r2SCAN+rVV10 with HSE06 band edges predicts that the Pca2$_{1}$ ZrO$_{2}$(110)/Fdd2 Ag$_{2}$O$_{3}$(010) heterointerface has a VBM of ZrO$_{2}$ relative to Ag$_{2}$O$_{3}$ of -0.374 eV and a CBM of ZrO$_{2}$ relative to Ag$_{2}$O$_{3}$ of 3.43 eV.
r2SCAN+rVV10 with HSE06 band edges predicts that P-3c1 Mg4Nb2O9(0001) on Fm-3m Na2Te(111) has a VBM of Mg$_{4}$Nb$_{2}$O$_{9}$ relative to Na$_{2}$Te of -2.10 eV and a CBM of Mg$_{4}$Nb$_{2}$O$_{9}$ relative to Na$_{2}$Te of 0.429 eV.
r2SCAN+rVV10 with HSE06 band edges gives the Pnma GeS(100)/P6$_{3}$/mmc Li$_{3}$As(0001) heterointerface a VBM of GeS relative to Li$_{3}$As of -1.07 eV and a CBM of GeS relative to Li$_{3}$As of -0.467 eV.
r2SCAN+rVV10 with HSE06 band edges gives the P4$_{3}$2$_{1}$2 Cu$_{2}$S(101)/Cmc2$_{1}$ Sr$_{2}$Nb$_{2}$O$_{7}$(010) heterointerface a VBM of Cu$_{2}$S relative to Sr$_{2}$Nb$_{2}$O$_{7}$ of 2.47 eV and a CBM of Cu$_{2}$S relative to Sr$_{2}$Nb$_{2}$O$_{7}$ of -0.26 eV.
r2SCAN+rVV10 predicts that F-43m CuCl(110) on Fd-3m Si(110) (remark: this method missed its lab check) has a VBM of CuCl relative to Si of 0.31 eV and a CBM of CuCl relative to Si of 0.46 eV.
r2SCAN+rVV10 with HSE06 band edges predicts that the Fm$\bar{3}$m CdO(100)/Fm$\bar{3}$m SrSe(100) heterointerface has a VBM of CdO relative to SrSe of -0.89 eV and a CBM of CdO relative to SrSe of -2.96 eV.
r2SCAN+rVV10 with HSE06 band edges predicts that the Fm$\bar{3}$m Na$_{2}$O(110)/P$\bar{3}$m1 Cs$_{2}$PtC$_{2}$(10$\bar{1}$0) heterointerface, fit 2 has a VBM of Na$_{2}$O relative to Cs$_{2}$PtC$_{2}$ of -2.26 eV and a CBM of Na$_{2}$O relative to Cs$_{2}$PtC$_{2}$ of -0.180 eV.
r2SCAN+rVV10 with HSE06 band edges predicts that the P3$_{1}$21 GeO$_{2}$(10$\bar{1}$1)/P4$_{2}$/nmc HfO$_{2}$(100) heterointerface has a VBM of GeO$_{2}$ relative to HfO$_{2}$ of -0.90 eV and a CBM of GeO$_{2}$ relative to HfO$_{2}$ of -1.77 eV.
r2SCAN+rVV10 with HSE06 band edges predicts that the R$\bar{3}$m Bi$_{2}$Te$_{2}$Se(0001)/I4$_{1}$/amd GdVO$_{4}$(100) heterointerface (remark: 4f levels left out) has a VBM of Bi$_{2}$Te$_{2}$Se relative to GdVO$_{4}$ of 3.15 eV.
r2SCAN+rVV10 with HSE06 band edges predicts that the Fm$\bar{3}$m TmN(100)/Pnma MoO$_{3}$(100) heterointerface (remark: 4f levels left out) has a VBM of TmN relative to MoO$_{3}$ of 2.77 eV and a CBM of TmN relative to MoO$_{3}$ of 0.51 eV.
r2SCAN+rVV10 with HSE06 band edges gives I-42d ZnSiAs2(110) on I-42d CuGaSe2(110) (remark: not checked against measurements) a VBM of ZnSiAs$_{2}$ relative to CuGaSe$_{2}$ of 0.25 eV and a CBM of ZnSiAs$_{2}$ relative to CuGaSe$_{2}$ of 0.58 eV.
r2SCAN+rVV10 with HSE06 band edges gives the Pmn2$_{1}$ Cu$_{2}$HgSiS$_{4}$(110)/Pna2$_{1}$ ZnGeN$_{2}$(100) heterointerface a VBM of Cu$_{2}$HgSiS$_{4}$ relative to ZnGeN$_{2}$ of 1.10 eV and a CBM of Cu$_{2}$HgSiS$_{4}$ relative to ZnGeN$_{2}$ of -0.53 eV.
r2SCAN+rVV10 with HSE06 band edges predicts that P213 ZrOS(110) on Cmcm Sr2Ta2O7(010) has a VBM of ZrOS relative to Sr$_{2}$Ta$_{2}$O$_{7}$ of 1.93 eV and a CBM of ZrOS relative to Sr$_{2}$Ta$_{2}$O$_{7}$ of 1.06 eV.
r2SCAN+rVV10 with HSE06 band edges predicts that F-43m ZnTe(110) on P-4m2 AlInP2(001) [zincblende (100)] has a VBM of ZnTe relative to AlInP$_{2}$ of 0.264 eV and a CBM of ZnTe relative to AlInP$_{2}$ of 0.111 eV.
r2SCAN+rVV10 with HSE06 band edges predicts that Fm-3m GeTe(111) on R-3m RbSmO2(0001) (remark: 4f levels left out) has a VBM of GeTe relative to RbSmO$_{2}$ of 0.45 eV and a CBM of GeTe relative to RbSmO$_{2}$ of -4.16 eV.
r2SCAN+rVV10 with HSE06 band edges gives the Pnnm OsP$_{2}$(001)/Pm$\bar{3}$m LaAlO$_{3}$(110) heterointerface a VBM of OsP$_{2}$ relative to LaAlO$_{3}$ of 3.21 eV and a CBM of OsP$_{2}$ relative to LaAlO$_{3}$ of -0.29 eV.